Simulation summary

PET-OMAD-S (machine-learned potential) predicts that CdHgZnSe3 (Cm, no. 8) has a conventional cell volume (Z = 2) of 314.9 Å³.

DFT (r2SCAN) gives CaRh3Ga2 (P6/mmm, no. 191) a unit cell volume of 102.5 Å³ and a number of atoms in the cell of 6.

DFT (r2SCAN) predicts that LaAlN2 (Pnma, no. 62) has a cell volume V (16 atoms) of 231.5 Å³ and a volume per atom of 14.47 Å³.

DFT (r2SCAN) gives Li2HgSiS3Se (Cm, no. 8) a conventional cell volume of 342.5 Å³ and a number of formula units Z of 2.

revPBE predicts that Na2Ta4O11 (R-3c) has a cell volume (hexagonal axes, Z = 6) of 1278 Å³.

DFT (r2SCAN) predicts that lithium gallium nitride (Ia-3, no. 206) has a unit-cell volume (96 atoms) of 878.4 Å³.

GFN1-xTB (tight binding) gives SnGeBi4Te8 (C2/m) a cell volume V of 793.7 Å³ and a number of atoms in the cell of 28.

DFT (PBEsol) gives Y2CoRuGa (Imm2, no. 44) a volume of the unit cell (Z = 2) of 185.3 Å³ and a volume per atom of 18.53 Å³.

DFT (PBEsol) predicts that Y8Au4MgInGa2 (P2/m) has a volume of the unit cell (16 atoms) of 372.4 Å³.

PBE+U gives lead zirconate titanate 50/50 (Pmm2, no. 25) a cell volume V (10 atoms) of 143.7 Å³.

DFT (r2SCAN) predicts that W5MoAl2 (P-4m2, no. 115) has a volume of the conventional unit cell of 122.6 Å³ and a number of formula units Z of 1.

DFT (r2SCAN) predicts that dialuminum trisulfide (I41md, no. 109) (remark: doubtful: two programs disagree under PBEsol) has a unit-cell volume of 480.9 Å³ and a number of formula units Z of 4.

hybrid DFT (HSE06) gives CuFeBr2I2 (C2) a cell volume of 440.9 Å³ and a number of atoms in the cell of 12.

PBE0 predicts that AgGa2AsSe2 (I-4m2) has a cell volume V of 291.8 Å³ and a number of atoms in the cell of 12.

DFT (PBEsol) gives Co3NiSi8 (Pm-3m, no. 221) a conventional cell volume of 151.9 Å³ and a number of formula units Z of 1.

DFT (r2SCAN) predicts that ZnAs2 (P21/c) has a cell volume of 558.0 Å³ and a number of formula units Z of 8.